Calculated properties

monoclinic LaTi6O12 (C2/m), double counting: fixed, bands: pbesol, kelvin: 600 by PBEsol+DMFT at 600 K with a fixed double counting → relative DMFT spectral weight of the magnetic ions at the poorer gap edge (taken as 0 for no gap or a gap set by a wide band) 0.00 %
tetragonal Co2(CN2)N (P-4m2), double counting: fixed, bands: r2scan, kelvin: 600 by r2SCAN+DMFT at 600 K with a fixed double counting → relative DMFT spectral weight of the magnetic ions at the poorer gap edge (taken as 0 for no gap or a gap set by a wide band) 0.00 %